Simulation summary

## Cs2Hg3In3 in P-6m2
r²SCAN results
unit cell volume: 318.0 Å³
number of atoms in the cell: 8
volume per atom: 39.75 Å³

## Zr6AlGa2N3 in C2/m
SevenNet-0 (machine-learned potential) results
unit cell volume (24 atoms): 397.8 Å³

## Nb5ZrC6 in No. 123
r²SCAN results
unit cell volume: 138.3 Å³
number of atoms in the cell: 12
volume per atom: 11.52 Å³

## AlGa3Sr2 in No. 187
DFT-LDA results
unit cell volume: 148.6 Å³
number of atoms in the cell: 6

## Mn2CrGeC in No. 140
r²SCAN results
unit cell volume (20 atoms): 237.2 Å³

## Mo3VS7Te in No. 156
r2SCAN+D3(BJ) results
unit cell volume: 222.2 Å³
number of atoms in the cell: 12

## MoCrN2 in No. 164
GGA-PBE results
remark: doubtful
unit cell volume (4 atoms): 36.51 Å³

## Al4Ga2SbAs5 in No. 156
GGA-PBEsol results
unit cell volume (Z = 1): 286.6 Å³
volume per atom: 23.88 Å³

## PtIn in P63/mmc
DFT-LDA results
unit cell volume (4 atoms): 77.12 Å³

## GaIr2W in No. 123
r2SCAN-L results
unit cell volume (Z = 1): 58.45 Å³

## InGaO3 in R-3
MACE-MPA-0 (machine-learned potential) results
unit cell volume (hexagonal axes, Z = 6): 346.2 Å³

## Zn10Au3PdY2 in No. 8
GGA-PBEsol results
unit cell volume (Z = 2): 547.7 Å³

## BaSi2 in No. 65
SOGGA results
unit cell volume: 143.0 Å³
number of atoms in the cell: 6

## HgTe in No. 216
GGA-PBEsol results
unit cell volume: 276.8 Å³
number of atoms in the cell: 8
volume per atom: 34.60 Å³

## Al4InAs2Sb3 in No. 8
PET-OMat-S (machine-learned potential) results
unit cell volume: 567.5 Å³
number of formula units Z: 2
volume per atom: 28.37 Å³

## Ba4As2Se in No. 55
r²SCAN results
unit cell volume (Z = 2): 552.9 Å³
volume per atom: 39.49 Å³

## CoPt12Pd3 in P4/mmm
GGA-PBEsol results
unit cell volume: 234.4 Å³
number of formula units Z: 1

## In7GeIrO8 in F-43m
r²SCAN results
unit cell volume: 1049 Å³
number of formula units Z: 4
volume per atom: 15.43 Å³

## AlCdKSb2 in No. 67
r2SCAN+rVV10 results
unit cell volume (Z = 4): 603.2 Å³

## In2CS in No. 115
GGA-PBEsol results
unit cell volume (Z = 1): 81.76 Å³

## AgOsO3 in R-3c
r²SCAN results
unit cell volume (hexagonal axes, 30 atoms): 338.7 Å³
volume per atom: 11.29 Å³

## IrNiTb2 in No. 11
r²SCAN results
unit cell volume (8 atoms): 165.8 Å³

## PdTiSc in No. 189
PET-OMat-S (machine-learned potential) results
unit cell volume (Z = 3): 170.4 Å³

## W3Ag2 in Fmmm
EAM (force field) results
unit cell volume (20 atoms): 335.4 Å³

## InAg5 in No. 155
r²SCAN results
unit cell volume (hexagonal axes): 322.9 Å³
number of formula units Z: 3

## Bi2InPd2 in No. 123
r²SCAN results
unit cell volume (Z = 1): 117.7 Å³
volume per atom: 23.54 Å³

## Rh4Mn3Ge in No. 166
r²SCAN results
unit cell volume (hexagonal axes, 24 atoms): 335.3 Å³
volume per atom: 13.97 Å³

## AlGaIn2S6 in No. 187
GGA-PBEsol results
unit cell volume: 206.4 Å³
number of atoms in the cell: 10

## VTiO4 in No. 109
GGA-PBEsol results
unit cell volume: 240.9 Å³
number of formula units Z: 4
volume per atom: 10.04 Å³

## RhScBr6 in C2
rVV10 results
unit cell volume: 450.5 Å³
number of atoms in the cell: 16
volume per atom: 28.16 Å³

## α-Zr in P63/mmc
EAM (force field) results
unit cell volume (2 atoms): 46.37 Å³

## AlIr2NbCa in No. 22
MACE-MPA-0 (machine-learned potential) results
unit cell volume: 389.4 Å³
number of atoms in the cell: 20